Sn2AsS [R-3m]; LDA (remark: doubtful); mean Fermi velocity 6.699 10⁵ m/s
intermetallic LaCaNiCu [Amm2]; r2SCAN (remark: doubtful); mean Fermi velocity 3.486 10⁵ m/s
ordered Ba0.5Ca0.5Au [P4/mmm]; HSE12s+SOC (remark: doubtful); mean Fermi velocity 5.474 10⁵ m/s
intermetallic NbAu2 [P6/mmm], +2% (0001) biaxial strain; HSE06 (remark: doubtful); mean Fermi velocity 8.355 10⁵ m/s
PbSiC2 [Pmm2]; optB88-vdW (remark: doubtful); mean Fermi velocity 6.943 10⁵ m/s
intermetallic TiCuZnCd [Pmmm]; optB88-vdW (remark: doubtful); mean Fermi velocity 2.979 10⁵ m/s